Simulation summary

crystal; symmetry; case; theory; result
Ca2YSbO6; R-3; -; DFT-r2SCAN; atomic volume 13.4 A^3/atom
CoGeSe; P2_1; -; DFT-r2SCAN; "me* (7° from [10−1]) 1.0 m_0; me* (6° from [101]) 1.6 m_0; electron effective mass along b 4.8 m_0"
HfMnCoRh; F-43m; uniaxially strained by +0.5% along [001]; rMS-RPBEl; magnetization M 1.29 μB per atom
CaAu5Zn; I-4m2; (110) face, outermost layer half a layer of Au, subsurface AuZn; DFT-r2SCAN; work function 4.85 eV
CsCrP2O2Se4S; C2; -; r²SCAN+rVV10; ΔE to next VB (same spin) 0.33 eV
Mg3Au2Ag3; P-62m; -; DFT-PBEsol; "second-order elastic constant C33 89.84 GPa; second-order elastic constant C44 38.93 GPa; Poisson's ratio from the Hill-averaged bulk and shear moduli 0.330; aggregate compressional wave velocity VP 3.728 km/s; polycrystalline shear wave velocity 1.877 km/s; ΘD (elastic) 240.4 K"
Ca5Sn3; I4/mcm; -; DFT-r2SCAN; "average volume of calcium atoms by Bader partitioning 16.6 Å³; average volume of tin atoms by Bader partitioning 54.2 Å³"
MgMnFeS3; P3m1; -; r²SCAN+rVV10; "density 3.82 g cm⁻³; formation energy with respect to competing phases 72 meV atom⁻¹; E_coh 4.28 eV atom⁻¹"